{"formula": "hexagonal PaIrAl", "sg": "P6̄2m", "case": "Mössbauer signal from 193Ir nuclei", "xc": "r2SCAN", "mean isomer shift against Ir metal [mm/s]": 2.04}
{"formula": "tetragonal La₂Ir₄InSn₃", "sg": "P4̄m2", "case": "Mössbauer signal from 193Ir nuclei", "xc": "r2SCAN", "mean isomer shift against Ir metal [mm/s]": -0.20}